trigonal SrGeSeO₆ in P-31c, No. 163 was studied in r2SCAN meta-GGA, where its magnitude of the O quadrupole coupling constant equals 8.58 MHz and its highest O NQR frequency equals 2.41 MHz.
Within r²SCAN+rVV10, CsGeSbTe3 in P21/m is found to have a magnitude of the Ge quadrupole coupling constant of 32.5 MHz, a highest Ge NQR frequency of 5.40 MHz, a principal EFG component V_zz at the Sb site of 2.27 ×10²¹ V/m², an asymmetry parameter of the electric field gradient at Sb of 0.84, a magnitude of the Sb quadrupole coupling constant of 29.8 MHz and a highest Sb NQR frequency of 8.09 MHz.
SrRuVO6 in P3 was studied in r2SCAN meta-GGA, where its magnitude of the Ru quadrupole coupling constant equals 17.7 MHz, its highest Ru NQR frequency equals 5.31 MHz, its principal EFG component V_zz at the V site equals 2.89 ×10²¹ V/m², its asymmetry parameter of the electric field gradient at V equals 0.01, its magnitude of the V quadrupole coupling constant equals 3.63 MHz and its highest V NQR frequency equals 0.779 MHz.
Hf2RuPdSb2 in I-42d was studied in r2SCAN meta-GGA, where its magnitude of the Ru quadrupole coupling constant equals 4.83 MHz, its highest Ru NQR frequency equals 1.45 MHz, its principal EFG component V_zz at the Sb site equals -6.19 ×10²¹ V/m², its asymmetry parameter of the electric field gradient at Sb equals 0.83, its magnitude of the Sb quadrupole coupling constant equals 81.3 MHz and its highest Sb NQR frequency equals 22.1 MHz.